Calculated properties

## trigonal Mg7Mn5O12 (space group P3m1)
r2SCAN+U results
effective mass of electrons: 0.55 m₀

## InAsSe3 (space group C2/m), carriers: electrons
HSE06 with spin-orbit coupling where it matters, over all directions results
effective mass of electrons: 0.26 m₀

## monoclinic CrI3
r2SCAN+U+rVV10 results
effective mass of electrons: 2.10 m₀

## monoclinic In5AlP6 (space group Pm)
HSE06 hybrid DFT results
effective mass of electrons: 0.11 m₀

## tetragonal ordered AlP0.4As0.6 (space group I-4m2)
r2SCAN meta-GGA results
remark: doubtful
effective mass of electrons: 0.33 m₀

## monoclinic Cs2SnGeF2Br4 (space group Pm)
vdW-DF2 results
effective mass of electrons: 0.73 m₀

## orthorhombic LiCaAs (space group Pnma)
r2SCAN meta-GGA results
effective mass of electrons: 0.63 m₀

## tetragonal RbTlGa2F8 (space group I-4)
r2SCAN meta-GGA results
effective mass of electrons: 1.10 m₀